Computed values

cubic LaNiO3 by r²SCAN+U → electronic DOS at the Fermi energy 0.11 per eV per atom
As6PSn4 (Cc) by r²SCAN+rVV10 → electronic DOS at the Fermi energy 0.27 per eV per atom
Hf3TiAs4 (P3m1) by r²SCAN → electronic DOS at the Fermi energy 0.34 per eV per atom
Ge3LaMn (I4mm) by r²SCAN → electronic DOS at the Fermi energy 0.46 per eV per atom
FeGaRu2 (P4/mmm) by r²SCAN → electronic DOS at the Fermi energy 0.77 per eV per atom
Zr5Fe4Ag (P4/mmm) by r²SCAN → electronic DOS at the Fermi energy 0.54 per eV per atom
BPt4Sr (P6/mmm) by r²SCAN → electronic DOS at the Fermi energy 0.44 per eV per atom
RuRh5Pt6 (Immm) by r²SCAN → electronic DOS at the Fermi energy 1.32 per eV per atom
Cs2Rb3SrBr6 (C2/m) by r²SCAN+rVV10 → electronic DOS at the Fermi energy 0.23 per eV per atom
Ir2PtRh (R3m) by r²SCAN → electronic DOS at the Fermi energy 1.15 per eV per atom
Ca2Rh3PtAs4 (P-4m2) by r²SCAN → electronic DOS at the Fermi energy 0.56 per eV per atom
Ge3SeTe4Y8 (R-3m) by r²SCAN+rVV10 → electronic DOS at the Fermi energy 0.26 per eV per atom